First-principles data

CuAuNiSn₂ [P3m1, #156], on the lattice of CuAuAgSn2 by TM → calculated bandgap 0.00 eV